formula  space group  case  method  remark  result
monoclinic CoNi4Ru  C2/m  -  DFT-r2SCAN  -  states at the Fermi level 0.68 per eV per atom
orthorhombic YZn6Ga6  Immm  -  DFT-r2SCAN  -  interband ε2 (3 eV) 16; interband ε2 (5 eV) 3.5
orthorhombic Sc2MnCo2  Immm  -  r2SCAN + SOC  -  orbital moments (spins along c, Sc) -0.002 μB; orbital moments (spins along c, Co) 0.047 μB; orbital moments (spins along a, Co) 0.043 μB
triclinic Li2TlReCl8  P-1  -  r2SCAN+rVV10  -  effective density of valence states at 300 K 6.5e+19 per cm³; distance to the next valence band of its spin 1.37 eV; distance to the valence top of the other spin 0.21 eV
Ru3Co on amorphous ZrO2  -  -  r2SCAN with HSE06 band edges  a learned potential made the glass; doubtful  hole barrier 3.43 eV
Ce2Zn5Sn  Cmcm  -  DFT-r2SCAN  -  plasma frequency 2.38 eV; rms Fermi velocity 2.79 ×10⁵ m/s; resistivity times mean free path 29.0 ×10⁻¹⁶ Ω m²; lowest plasma frequency 1.50 eV; highest plasma frequency 3.26 eV; resistivity times mean free path along best axis 16.8 ×10⁻¹⁶ Ω m²
tetragonal Zr2FePdBi2  I-42d  -  DFT-r2SCAN  -  electrons per atom (filled shells, Bi 6s) 1.6; band centre from the valence band top (filled shells, Bi 6s) -11.58 eV; electrons per atom (filled shells, Bi 6p) 3.6; band centre from the valence band top (filled shells, Bi 6p) -3.36 eV
Zr4AuN2  Cmcm  -  DFT-r2SCAN  -  states at the Fermi level per eV per atom of its element (Zr 4d) 0.57; states at the Fermi level per eV per atom of its element (Au 5d) 0.14; states at the Fermi level per eV per atom of its element (N 2p) 0.083
rhombohedral Y8GeP3Te3  R-3m  -  r2SCAN+rVV10  -  states at the Fermi level per eV per atom of its element (Y 4d) 0.68; states at the Fermi level per eV per atom of its element (Ge 4s) 0.005; states at the Fermi level per eV per atom of its element (Ge 4p) 0.051; states at the Fermi level per eV per atom of its element (P 3p) 0.061; states at the Fermi level per eV per atom of its element (Te 5s) 0.003; states at the Fermi level per eV per atom of its element (Te 5p) 0.082
tetragonal La2Cu2O2TeS  P4mm  N-for-S substitution (NS)  r2SCAN with HSE06 band edges  further charges may be stable  unpaired electrons (charge 0) 1; unpaired electrons (charge -1) 0.00
tetragonal Zr2TiAg  P4/mmm  (1 0 1) surface plane, Ti-terminated, with Zr beneath  DFT-r2SCAN  -  work function 3.6 eV
Sc2Se3  C2/m  F on Se's site, site 4i at 0.26 0 0.75  DD-RSH-CAM  -  transition level above valence band (+1/0) 1.63 eV; transition level below conduction band (+1/0) 0.01 eV
hexagonal Ta6O13(TeO3)2  P6_3/m  hole self-trapping  r2SCAN+rVV10  -  trapping energy 0.63 eV; level above valence band 1.59 eV; distortion energy 0.96 eV; hopping barrier 0.16 eV
monoclinic Ca2ZnPN  P2_1/m  -  DFT-r2SCAN  -  strongest infrared line 291 cm-1; strongest infrared line's intensity 1320 km/mol; total infrared intensity 4040 km/mol; highest polar longitudinal frequency 676 cm-1
tetragonal CuAl2Se4  I-42m  -  DFT-r2SCAN  -  interband ε2 (3 eV) 0.36; interband ε2 (5 eV) 7.8
Al-doped SiO2 glass (19 cation % Al)  -  -  DFT-HSE06  a learned potential made the glass  calculated gap with tail states 6.011 eV